First-principles data

Formula & Symmetry & Theory & Remark & Magnetic moment [μB/formula unit] \\
\hline
CaFeScO4 & Pnma & r2SCAN+U & - & 0.00 \\
monoclinic CsSi$_3$BP$_4$ & C2/m & vdW-DF-cx & - & 0.00 \\
Li3Hg2PtO6 & C2/m & DFT (r2SCAN) & - & 0.00 \\
Tb5Pt2Bi & I4/mcm & DFT-PBE & 4f moments left out & 0.00 \\
tetragonal MnPd$_2$Ga & I4/mmm & DFT (r2SCAN) & - & 4.36 \\
tetragonal Cu$_4$MnSe$_4$ & I-42m & hybrid DFT (HSE06) & - & 3.03 \\
orthorhombic Na$_3$Sr$_2$GaAs$_2$Te$_2$ & Ibam & r2SCAN+rVV10 & - & 0.00 \\
Zr(CN2)2 & C2/c & r2SCAN+rVV10 & - & 0.00 \\
trigonal Co$_5$Ag$_6$Al & P3m1 & BLYP & another spin order may be lower & 8.57 \\
Pd$_3$Sc$_2$Sm & P4/mmm & DFT (LDA) & another spin order may be lower & 5.91 \\
tetragonal Ca$_3$TiRh$_4$Sn$_{12}$ & P4$_2$/mcm & DFT (r2SCAN) & the magnetic order is undecided & 0.00 \\
hexagonal RuZn$_3$ & P6$_3$/mmc & DFT (r2SCAN) & - & 0.00 \\
tetragonal MnPtSb & P4/nmm & DFT (LDA) & another spin order may be lower & 3.71 \\
monoclinic Au$_5$Sn$_7$ & C2/m & r2SCAN+rVV10 & - & 0.00 \\
MgNi5 & P-62m & DFT (LDA) & another spin order may be lower & 1.82 \\
SrMnSbF & P4/nmm & DFT (r2SCAN) & - & 0.00 \\
zircon-type YbPO$_4$ & - & RPBE & - & 1.00 \\
monoclinic Na$_4$Mn$_2$(P$_2$O$_7$)F$_6$ & P2/c & r2SCAN+U & - & 0.00 \\
tetragonal Fe$_4$Pd$_4$Ni$_5$ & I4/m & DFT (r2SCAN) & another spin order may be lower & 17.37 \\
hexagonal LiOH & P6$_3$mc & r2SCAN+rVV10 & - & 0.00 \\
Co3Cu2 & Immm & DFT-PBE & another spin order may be lower & 4.64 \\
rhombohedral TlMn$_3$AlO$_8$ & R-3m & DFT (r2SCAN) & the magnetic order is undecided & 0.00 \\
cubic Ti$_2$NbAl & Fm-3m & DFT (r2SCAN) & the magnetic order is undecided & 0.00 \\
cubic PdCr$_2$Se$_4$ & Fd-3m & DFT (r2SCAN) & - & 5.06 \\
monoclinic Co$_5$BiO$_{12}$ & C2/m & PBE+D3(BJ) & doubtful; another spin order may be lower & 1.71 \\
tetragonal Mn$_5$Te$_4$ & I4/m & DFT (r2SCAN) & another spin order may be lower & 15.72 \\
tetragonal MnAu$_4$Al$_2$ & I4/mmm & DFT (r2SCAN) & - & 0.00 \\
hexagonal Gd$_3$Mn$_6$Co$_5$B$_4$ & P6/mmm & PBE+U & another spin order may be lower & 6.97 \\
tetragonal YAlAs$_2$ & I4$_1$/amd & r2SCAN+rVV10 & - & 0.00 \\
tetragonal Ni$_5$O$_6$ & P4/mmm & DFT (r2SCAN) & - & 0.00 \\
RuVO3 & R3c & DFT (LDA) & another spin order may be lower & 0.96 \\
NaNi4As12 & Im-3 & DFT (r2SCAN) & - & 0.00 \\